DFT results

r2SCAN run on ZnSiP2 (Pca21), temperature: 300, carriers: electrons, doping: 19 finished: polar optical phonon (POP) fraction of intrinsic electron scattering at room temperature = 80 %, inverse electron lifetime due to polar phonons in the impurity-free crystal at room temperature = 8.3 per ps, ε_inf specified in the AMSET settings = 9.5, static dielectric constant used in AMSET = 11.2, effective POP energy = 48 meV, longitudinal modulus used as AMSET input = 172 GPa